Simulation summary

- Ga2PSb [P-4m2]: PET-MAD-S 1.6 (machine-learned potential) cell volume (4 atoms) 97.29 Å³, volume per atom 24.32 Å³
- CuAu-I-type MnPt: PBEsol unit-cell volume (Z = 1) 27.80 Å³
- Pd4SnTi [C2/m]: r2SCAN conventional cell volume (12 atoms) 189.7 Å³, volume per atom 15.81 Å³
- AlB2-type yttrium diboride [P6/mmm]: PET-OMAD-S (machine-learned potential) cell volume (Z = 1) 35.49 Å³, volume per atom 11.83 Å³
- AlGaN2 [Pmc21]: PET-OMat-S (machine-learned potential) cell volume (8 atoms) 89.43 Å³
- F6InMoZn [P312]: mBEEF cell volume 157.9 Å³, number of formula units Z 1
- Ni4MnAg3 [I4/mmm]: PBE unit cell volume (16 atoms) 220.5 Å³, volume per atom 13.78 Å³
- RuIrO4 [I41md]: LDA unit cell volume (24 atoms) 246.0 Å³
- cubic perovskite SRO: SevenNet-l3i5 (machine-learned potential) volume of the unit cell (5 atoms) 63.27 Å³
- β-indium monoselenide: r2SCAN+D3(BJ) unit cell volume (Z = 4) 237.4 Å³
- Ba2PSbSn [P21/m]: optPBE-vdW unit cell volume (10 atoms) 385.5 Å³
- BaZnO2 [R-3m]: PBEsol cell volume (hexagonal axes, Z = 3) 260.5 Å³